We ran r²SCAN+SOC on AuNbO8P2 in #12 (remark: The undoped crystal's own electrons and holes change the coefficient by 10 μV/K or more up to 10¹⁹ per cm³ at 900 K, and the second set's often at heavier doping and lower temperature too. Those values hang on the gap, and on giving electrons and holes the same relaxation time. r2SCAN usually makes a gap too narrow. HSE06 gives these bands a gap of 2.25 eV; The holes are so heavy that they may hop rather than move in bands, which the calculation assumes) and found that its σ/τ (undoped, 900 K) is 0.0026 ×10¹⁸ per Ω m s.
We ran DFT (PBEsol) on Ca2CsO5Ta in #71 and found that its Voigt–Reuss–Hill shear modulus is 59.75 GPa, its VRH Young's modulus is 152.9 GPa, its Hill-averaged Poisson ratio is 0.280, its longitudinal wave velocity of the polycrystalline aggregate is 5.750 km/s and its polycrystalline transverse sound velocity is 3.181 km/s.
We ran r2SCAN meta-GGA on MnPt5 in #65 and found that its volume per atom is 15.1 A^3/atom.
When HgHfS2 in R3m is calculated with HSE06 hybrid DFT, the calculated smallest direct gap is 0.76 eV, the calculated band gap with SOC is 0.41 eV and the calculated min. direct gap (incl. SOC) is 0.76 eV.